| crystal | space group | case | theory | remark | result |
|---|---|---|---|---|---|
| ZnO (zinc oxide) | - | indium–silicon complex (In_Zn–Si_Zn) | hybrid DFT (HSE06) | - | total magnetization for charge state q = +3 0 Bohr magnetons |
| monoclinic gallium oxide | - | nitrogen–sulfur complex (N_O–S_O) | hybrid DFT (HSE06) | N_O–S_O(+5) may not be converged; the host may rearrange around N_O–S_O(+5) | total magnetization for charge state q = +5 0 Bohr magnetons |
| GaSb (gallium antimonide) | - | substitutional tellurium impurity at the antimony site (Te_Sb) | hybrid DFT (HSE06) | - | total magnetization for charge state q = +1 0 Bohr magnetons |
| CuAu-I ordered InGaAs₂ | - | carbon–hydrogen complex (C_As–Hᵢ), an ordered alloy | hybrid DFT (HSE06) | - | total magnetization for charge state q = 0 0 Bohr magnetons |
| polar orthorhombic hafnium oxide | Pca2₁ | hafnium–oxygen divacancy (V_Hf–V_O) | hybrid DFT (HSE06) | the host may rearrange around v_Hf–v_O(+2); a lower state of v_Hf–v_O(+2) may be missing | total magnetization for charge state q = +2 0 Bohr magnetons |
| c-boron nitride | - | carbon–carbon complex (C_B–C_B) | hybrid DFT (HSE06) | some electrons of C_B–C_B(-4) may be the host's own; C_B–C_B(-4) may not be converged | total magnetization for charge state q = -4 0 Bohr magnetons |
| HfZrO₄ (HZO) | Pc | lanthanum–yttrium complex (La_Zr–Y_Hf), an ordered alloy | hybrid DFT (HSE06) | the host may rearrange around La_Zr–Y_Hf(+1) | total magnetization for charge state q = +1 1 Bohr magnetons |
| argutite (germanium dioxide) | - | nitrogen–hydrogen complex (N_O–Hᵢ) | hybrid DFT (HSE06) | - | total magnetization for charge state q = +1 1 Bohr magnetons; total magnetization for charge state q = 0 0 Bohr magnetons |
| diamond cubic Si | Fd-3m | Sb on Si's site next to Te on Si's site | hybrid DFT (HSE06) | - | total magnetization for charge state q = +3 0 Bohr magnetons; total magnetization for charge state q = +2 1 Bohr magnetons; total magnetization for charge state q = +1 0 Bohr magnetons; total magnetization for charge state q = 0 1 Bohr magnetons |
| wurtzite AlN | P63mc | Be on Al's site next to Y on Al's site | hybrid DFT (HSE06) | the host may rearrange around Be_Al–Y_Al(+1) | total magnetization for charge state q = +1 2 Bohr magnetons |
| Ge (germanium) | - | antimony–vacancy pair (Sb_Ge–V_Ge) | hybrid DFT (HSE06) | - | total magnetization for charge state q = 0 1 Bohr magnetons; total magnetization for charge state q = -2 1 Bohr magnetons; total magnetization for charge state q = -3 0 Bohr magnetons |
| 2H-MoS2 | P63/mmc | Cl on S's site next to Se on S's site | hybrid DFT (HSE06) | - | total magnetization for charge state q = +1 0 Bohr magnetons |
| cubic diamond (carbon) | - | beryllium–beryllium complex (Be_C–Be_C) | hybrid DFT (HSE06) | - | total magnetization for charge state q = +1 1 Bohr magnetons; total magnetization for charge state q = 0 2 Bohr magnetons; total magnetization for charge state q = -1 1 Bohr magnetons; total magnetization for charge state q = -2 0 Bohr magnetons |
| monoclinic zirconia | P2₁/c | hafnium–silicon complex (Hf_Zr–Si_Zr) | hybrid DFT (HSE06) | - | total magnetization for charge state q = +1 1 Bohr magnetons; total magnetization for charge state q = 0 0 Bohr magnetons; total magnetization for charge state q = -1 1 Bohr magnetons |
| α-calcium fluoride | - | calcium divacancy (V_Ca–V_Ca) | hybrid DFT (HSE06) | v_Ca–v_Ca(-3) may not be converged | total magnetization for charge state q = -3 1 Bohr magnetons |
| α-quartz SiO2 | P3221 | Ga on Si's site next to Ga on Si's site | hybrid DFT (HSE06) | the host may rearrange around Ga_Si–Ga_Si(+1) | total magnetization for charge state q = +1 1 Bohr magnetons |